DFT results

Compound & Symmetry & Case & Method & Remark & Result \\
\hline
tetragonal Ba$_2$AuInO$_4$ & No. 123 & - & TASK & - & excess of the minimum direct energy gap over E$_g$ (DFT, TASK functional) 0.28 eV \\
C14H30Cl2N4O8 & P1 & at 1 GPa & HSE06+D3(BJ) & - & computed min. direct gap 6.242 eV \\
Na2NpGeTe4 & P2/m & - & r2SCAN+rVV10 & - & n(Te 5s) per atom summed over filled states 1.7; occupied Te 5s band center relative to the valence band maximum -10.52 eV; n(Te 5p) per atom summed over filled states 4.5; occupied Te 5p band center relative to the valence band maximum -1.96 eV \\
La2Ni5Si3 & Ibam & - & r²SCAN & - & resistivity × MFP, worst axis 28.8 ×10⁻¹⁶ Ω m² \\
trigonal ScIn$_2$N$_3$ & No. 164 & (0001) biaxial strain, ε = -1.5% & r²SCAN & - & lattice strain perpendicular to the (0001) planes 0.789 % \\
orthorhombic YZr$_2$Sn & No. 63 & - & PBEsol & - & magnetic moment 0.0 μB per atom \\
tetragonal Ag$_3$CuAl$_4$Si$_4$S$_{16}$ & No. 81 & (110) face, slab: large & the study of adsorption in HSE06+D4 (starting from r2SCAN's structures) & on one of two sides that nearly tie & E$_{ads}$ of CO (HSE06+D4) -0.81 eV \\
PuB6 & Pm-3m & - & r²SCAN & - & real permittivity ε′ at 633 nm 2.8; imaginary dielectric function ε$_2$(633 nm) 9.4 \\
tetragonal Zr$_2$WPd & No. 123 & - & r²SCAN & - & shear modulus of elasticity 52.9 GPa; elastic modulus (E) 143 GPa; Poisson's ratio ν 0.35; density 10.5 g cm⁻³; bulk modulus B 156 GPa; elastic anisotropy index Aᵁ 0.03 \\
Ga3AlSbAs3 & P3m1 & - & GFN1-xTB (tight binding) & without LO-TO splitting & highest-frequency Γ mode without LO–TO splitting 314 cm⁻¹ \\
orthorhombic CsErZnTe$_3$ & No. 63 & T/K = 300 & r2SCAN+rVV10 & - & median heat-carrier speed in the most thermally conductive direction 1.1 km/s; median heat-carrier lifetime in the most thermally conductive direction 12 ps \\
MgGa2O4 & P4122 & Cl on O's site, site 8d at 0.01 0.26 0.75 & r2SCAN with HSE06 band edges & further charges may be stable & number of unpaired electrons in the +1 charge state 0.00; number of unpaired electrons in the 0 charge state 1 \\
monoclinic SnGe$_6$Si & No. 6 & In$_{\mathrm{Sn}}$, 1/4 substitution & r²SCAN & - & lattice parameter a 7.068 angstrom; unit cell dimension b 4.043 angstrom; lattice parameter c 7.085 angstrom; average distance from the dopant site to its 4 nearest neighbors 2.567 angstrom; relative change in mean atomic volume -0.353 % \\
Sr2Pd5Ga4 & Fmmm & - & r²SCAN & - & volume per atom 20 Å³/atom \\
tetragonal YInSc$_2$Te$_2$ & No. 99 & (001) biaxial strain, ε = -0.8% & HSE06 & - & DOS within ~0.2 eV of E$_F$ 0.703 states/eV per atom \\
rhombohedral Li$_8$NpSe$_6$ & No. 148 & - & r²SCAN & - & DOS effective mass m$_d$* of the conduction band 9.4 m0; effective conduction band density of states (300 K) 7.2e+20 cm⁻³; energy separation to the next conduction band of the same spin 0.00 eV; effective hole mass 5.9 m0; m$_{dh}$* 5.7 m0; effective density of states in the valence band at room temperature 3.4e+20 cm⁻³ \\